Calculated properties

Calculations on Zr2CSn MAX phase with PET-MAD-S 1.6 (machine-learned potential) yield a unit cell volume (Z = 2) of 145.3 Å³.

Calculations on Sc2In3 in P4/m with DFT (r2SCAN) yield a unit cell volume (Z = 2) of 225.9 Å³.

With DFT-PBEsol, we obtain for RbMnP in P4/nmm a unit cell volume (6 atoms) of 159.3 Å³.

Calculations on Tl2CrF6 in P-3m1 with DFT (r2SCAN) yield a unit cell volume (Z = 1) of 141.5 Å³.